1. orthorhombic PtBiTe (space group Pmn21), +2.4% uniaxial strain along [001], other dimensions held: PBEsol DOS within ~0.2 eV of E_F 0.538 states/eV per atom, energy relative to the unstrained structure 6.811 meV/atom, uniaxial tensile stress (negative in compression) 3.387 GPa
2. α-Ga2O3 (space group R-3c), at 600 K: r2SCAN cubic anharmonic force as a percentage of the harmonic force at classical thermal displacements 18, percent of heat-carrying phonon scattering due to four-phonon processes 9, percentage contribution of tunneling to thermal conductivity 11
3. trigonal Tl2Sn(PO4)2 (space group P-3): r2SCAN density of states effective mass for electrons 3.0 m_e, CB effective density of states at 300 K 1.3e+20 per cm³, spacing of the two lowest CBs 0.89 eV, hole effective mass 4.0 m_e, m*_DOS,h 10 m_e, valence band effective density of states N_v at 300 K 8e+20 per cm³
4. tetragonal AcMgCdAl2 (space group I-4m2), spin-orbit: if heavy: the bands' velocities (r2SCAN, with PBEsol's spin-orbit correction) unscreened plasma frequency ω_p from the r²SCAN functional 3.92 eV
5. orthorhombic Rb2MgGaSb2 (space group Ibam), Sb-121 Mossbauer data: r2SCAN+rVV10 Sb Mössbauer isomer shift with respect to InSb 0.62 mm/s, quadrupole coupling eQV_zz at the Sb site -6.58 mm/s, V_zz(Sb) 15.0 ×10²¹ V/m², EFG asymmetry (Sb) 0.92
6. brownmillerite Ca2MnAlO5: r2SCAN+U V_zz(Ca) -2.04 ×10²¹ V/m², EFG asymmetry (Ca) 0.97, absolute value of the nuclear quadrupole coupling constant of calcium 2.02 MHz, position of the highest-frequency peak in the calcium NQR spectrum 0.388 MHz, V_zz(Mn) 1.34 ×10²¹ V/m², EFG asymmetry (Mn) 0.09
7. monoclinic Ba2C2At (space group C2/c): r2SCAN+rVV10 reflectance at 450 nm 8 %, reflectance at 550 nm 9 %, reflectance at 633 nm 15 %, reflectance at 650 nm 17 %
8. Sr2SI2 (space group P-3m1): optB88-vdW mean atomic volume 37 Å^3/atom
9. triclinic C12H2AgBr2N4 (space group P-1): r2SCAN+rVV10 K_0 20 GPa
10. Tl2AgHg2Br8 (space group C2/m): r2SCAN+rVV10 Tl 6s PDOS at E_F (states/eV/Tl atom) 0.001, Tl 6p PDOS at E_F (states/eV/Tl atom) 0.004, Ag 4d PDOS at E_F (states/eV/Ag atom) 0.46, Hg 5d PDOS at E_F (states/eV/Hg atom) 0.001, Br 4p PDOS at E_F (states/eV/Br atom) 0.16
11. HeSiO2 (space group R-3c): r2SCAN avg. Bader charge (He) -0.01 e, avg. Bader charge (Si) 3.38 e, avg. Bader charge (O) -1.68 e
12. HfZrO4 (space group Pc), defect pair of a lanthanum dopant on a zirconium site and a tungsten dopant on a hafnium site, an ordered alloy: PBE0 trap level E_t − E_v (+2/+1) 0.80 eV, trap level E_t − E_v (+1/0) 3.57 eV, trap level E_t − E_v (0/-1) 4.13 eV, trap level E_t − E_v (-1/-2) 5.29 eV, trap level E_t − E_v (-2/-3) 5.35 eV